Sc3CoAg2 (P4/mmm)
functional: DFT-PBEsol
unit cell volume (6 atoms): 106.4 Å³
volume per atom: 17.74 Å³

primitive mixed CuAu Cu2ZnSnSe4
functional: MACE-MPA-0 (machine-learned potential)
unit cell volume: 191.3 Å³
number of atoms in the cell: 8

Cs2ThI6 (Fm-3m, #225)
functional: PET-OMat-S (machine-learned potential)
unit cell volume: 1895 Å³
number of formula units Z: 4
volume per atom: 52.64 Å³

Bi4Po3 (R-3m, #166)
functional: optB86b-vdW
unit cell volume (hexagonal axes, Z = 3): 756.6 Å³

Si3GeO8 (P1, #1)
functional: DFT-HSE06
unit cell volume: 198.0 Å³
number of formula units Z: 1
volume per atom: 16.50 Å³

Sc4RhCu2In (R-3m)
functional: PET-OMat-S (machine-learned potential)
unit cell volume (hexagonal axes): 445.0 Å³
number of atoms in the cell: 24

SiGe (P-3m1)
functional: GFN1-xTB (tight binding)
unit cell volume: 92.20 Å³
number of formula units Z: 2

NbMnB (Fmmm)
functional: DFT-PBEsol
unit cell volume (24 atoms): 266.2 Å³